Calculated properties

compound  symmetry  system  theory  remark  result
Sn5TeSe4  C2/m  holes  r2SCAN+SOC  The undoped crystal's own electrons and holes change the coefficient by 10 μV/K or more up to 10¹⁸ per cm³ at 300 K, up to 10¹⁹ at 600 K and up to 10²⁰ at 900 K, and the second set's often at heavier doping and lower temperature too. Those values, of which some even have their sign reversed, hang on the gap, and on giving electrons and holes the same relaxation time. r2SCAN usually makes a gap too narrow. HSE06 gives these bands a gap of 0.14 eV  (S²σ/τ)_max at T = 300 K 25 ×10¹⁰ W/(m K² s); (S²σ/τ)_max at T = 600 K 67 ×10¹⁰ W/(m K² s); (S²σ/τ)_max at T = 900 K 110 ×10¹⁰ W/(m K² s)
Mg₂ZnTe₃  Cc  electrons  r2SCAN+SOC  -  highest power factor normalised by the relaxation time at 300 K with a Seebeck coefficient of magnitude no less than 100 microvolts per K 1.7 ×10¹⁰ W/(m K² s); highest power factor normalised by the relaxation time at 600 K with a Seebeck coefficient of magnitude no less than 100 microvolts per K 40 ×10¹⁰ W/(m K² s)
BiB₂O₄F  P3₂  holes  HSE06+SOC  -  (S²σ/τ)_max at T = 300 K 19 ×10¹⁰ W/(m K² s); (S²σ/τ)_max at T = 600 K 27 ×10¹⁰ W/(m K² s); (S²σ/τ)_max at T = 900 K 28 ×10¹⁰ W/(m K² s)
beta-Ag₂HgI₄  -  electrons  HSE06+SOC  -  highest power factor normalised by the relaxation time at 300 K with a Seebeck coefficient of magnitude no less than 100 microvolts per K 2.0 ×10¹⁰ W/(m K² s); highest power factor normalised by the relaxation time at 600 K with a Seebeck coefficient of magnitude no less than 100 microvolts per K 5.5 ×10¹⁰ W/(m K² s); highest power factor normalised by the relaxation time at 900 K with a Seebeck coefficient of magnitude no less than 100 microvolts per K 14 ×10¹⁰ W/(m K² s)